Formula; Space group; Functional; Result
Ca2SrSbO6; P1, No. 1; r²SCAN; largest sphere-integrated spin magnetisation 0.46 Bohr magnetons
AlCrRh2; Fm-3m, No. 225; r²SCAN; largest sphere-integrated spin magnetisation 2.91 Bohr magnetons
Al2VTi2; Amm2, No. 38; r²SCAN; largest sphere-integrated spin magnetisation 1.37 Bohr magnetons
Np3KO9; P1, No. 1; r²SCAN+U; largest sphere-integrated spin magnetisation 1.78 Bohr magnetons
MoCs4F7; C2/m, No. 12; r²SCAN+U; largest sphere-integrated spin magnetisation 1.72 Bohr magnetons
CaNiPt3B; Cmmm; r²SCAN; largest sphere-integrated spin magnetisation 0.77 Bohr magnetons
CrAu8In2; Immm; r²SCAN; largest sphere-integrated spin magnetisation 3.70 Bohr magnetons
MnKHP3O10; C2/c, No. 15; r²SCAN+U; "largest sphere-integrated spin magnetisation 3.37 Bohr magnetons; total energy of the lowest non-AM ordering minus that of the lowest AM ordering -6.4 meV per magnetic atom"